Calculated properties

compound & space group & method & remark & result \\
\hline
spinel Cr$_{2}$NiO$_{4}$ & Fd$\bar{3}$m, #227 & RPBE & - & unit cell volume (56 atoms) 597.5 Å³ \\
InGa2Al3P6 & Cm & PET-MAD-S 1.6 (machine-learned potential) & - & conventional cell volume 509.1 Å³; number of formula units Z 2; volume per atom 21.21 Å³ \\
Ba$_{3}$SiO & Imma, #74 & HISS+SOC & - & volume of the conventional unit cell 610.6 Å³; number of formula units Z 4 \\
AuSr$_{2}$As & R3m, #160 & PBEsol+D3(BJ) & - & cell volume V (hexagonal axes) 362.6 Å³; number of atoms in the cell 12; volume per atom 30.22 Å³ \\
SnBi$_{2}$S$_{5}$ & Pbam, #55 & r2SCAN meta-GGA & - & unit cell volume 381.1 Å³; number of atoms in the cell 16 \\
ZrMgTeO$_{6}$ & P312, #149 & HSE06 hybrid DFT & - & cell volume V 108.5 Å³; number of atoms in the cell 9 \\
Zn$_{2}$STe & P3m1, #156 & Stillinger-Weber (force field) & - & unit cell volume 97.11 Å³; number of formula units Z 1; volume per atom 24.28 Å³ \\
RhIn & P63/mmc & DFT (PBEsol) & - & volume of the unit cell (Z = 2) 74.84 Å³ \\
SnSiSe$_{4}$ & I$\bar{4}$, #82 & PET-OMat-S (machine-learned potential) & - & volume of the conventional unit cell (12 atoms) 376.0 Å³; volume per atom 31.33 Å³ \\
Cr$_{23}$C$_{6}$ & Fm$\bar{3}$m, #225 & r2SCAN meta-GGA & - & unit-cell volume (Z = 4) 1210 Å³; volume per atom 10.43 Å³ \\
RuZrSi & P$\bar{6}$2m, #189 & SG4 & - & unit-cell volume 140.2 Å³; number of atoms in the cell 9 \\
beta-Zn$_{3}$As$_{2}$O$_{6}$ & - & r2SCAN meta-GGA & - & cell volume V (Z = 4) 678.7 Å³; volume per atom 15.43 Å³ \\
GdRu2B2 & Fddd & r2SCAN meta-GGA & - & unit-cell volume 576.4 Å³; number of formula units Z 8; volume per atom 14.41 Å³ \\
wurtzite CdSe & P63mc & r2SCAN meta-GGA & - & unit cell volume 115.5 Å³; number of atoms in the cell 4 \\
CsLuB$_{4}$H$_{16}$ & I4$_{1}$/a, #88 & r2SCAN meta-GGA & - & unit cell volume (88 atoms) 1044 Å³ \\
Au$_{2}$Ag$_{5}$Pd & Cm, #8 & r2SCAN meta-GGA & - & conventional cell volume 272.3 Å³; number of atoms in the cell 16; volume per atom 17.02 Å³ \\
WZr$_{2}$O$_{7}$ & I4/mcm, #140 & r2SCAN+rVV10 & - & conventional cell volume (Z = 4) 592.4 Å³ \\
Au2CuSn & P4/mmm & DFT-LDA & - & unit cell volume (4 atoms) 66.51 Å³ \\
MgTe & Pnnm & r2SCAN+rVV10 & - & unit cell volume 270.1 Å³; number of atoms in the cell 8 \\
Ga$_{2}$La & Fd$\bar{3}$m, #227 & optB88-vdW & - & cell volume 535.6 Å³; number of atoms in the cell 24; volume per atom 22.32 Å³ \\
SnMgCu$_{2}$Te$_{4}$ & I$\bar{4}$2m, #121 & r2SCANh & - & unit cell volume 478.2 Å³; number of atoms in the cell 16 \\
Pt$_{2}$Cu$_{3}$La & P6/mmm, #191 & PET-OMat-S (machine-learned potential) & - & unit cell volume 103.0 Å³; number of atoms in the cell 6 \\
Zr2Ge2TeSe & P4mm & MACE-MPA-0 (machine-learned potential) & doubtful: it relaxed to a cell whose proportions differ from the given one's by over 8% & unit cell volume 122.9 Å³; number of formula units Z 1; volume per atom 20.48 Å³ \\
PdSrO$_{3}$ & P6$_{3}$mc, #186 & r2SCAN meta-GGA & - & cell volume V 139.3 Å³; number of atoms in the cell 10 \\